HSE06 run on C8H5CuN7O2 (P-1) finished: calculated layer band gap = 3.28 eV